r²SCAN predicts that As4HfNiPd3Ti2 [#6] has a field gradient Vzz (Hf) of -10.9 ×10²¹ V/m², a field gradient's asymmetry (Hf) of 0.91, a quadrupole coupling size (Hf) of 890 MHz, a highest NQR line (Hf) of 174 MHz, a field gradient Vzz (Ni) of -0.92 ×10²¹ V/m² and a field gradient's asymmetry (Ni) of 0.74.
HSE gives Ca2AuN [R-3m] a theoretical band gap of 1.3 eV.
r2SCAN+rVV10 gives I4In3Sc3Te4 [#160] a shear modulus of 12 GPa and a Young's modulus of 32 GPa.
RPBE predicts that L21-AlNi2Ti has a formation energy of -0.6 eV/atom.
r²SCAN predicts that P4Pd4Y3 [#71] has a volume of 17 Å³/atom.
r2SCAN+rVV10 gives La3SnN [Pm-3m] a plasma frequency of 4.13 eV, a rms Fermi velocity of 5.28 ×10⁵ m/s and a resistivity times mean free path of 15.2 ×10⁻¹⁶ Ω m².
r²SCAN gives the (110) surface of NiIrO4 [P2/c] a work function of 6.9 eV.
r²SCAN gives CaPd3Y2 [#123] a bulk modulus of 75 GPa.
r²SCAN predicts that MgMnScS4 [C2/c] has a mean spins with what they induce (Mn) of 4 μB.
r²SCAN predicts that Cu9GdMg2 [#194] has a mean Bader charge (Gd) of 1.55 e, a mean Bader charge (Mg) of 1.55 e and a mean Bader charge (Cu) of -0.52 e.
r²SCAN gives Mg3NiY4 [#123] a reflectance (450 nm) of 48 %, a reflectance (550 nm) of 48 %, a reflectance (633 nm) of 51 % and a reflectance (650 nm) of 52 %.
r²SCAN gives AuBa3Pd [#38] a states at the Fermi level per eV per atom of its element (Ba 5d) of 0.82, a states at the Fermi level per eV per atom of its element (Pd 4d) of 0.060 and a states at the Fermi level per eV per atom of its element (Au 5d) of 0.029.